formula & symmetry & method & wavelength of the dip in R(λ) [nm] & R at the reflectance dip [%] \\
\hline
Mg2AgAuGa & P21/m & DFT (r2SCAN) & 550 & 62 \\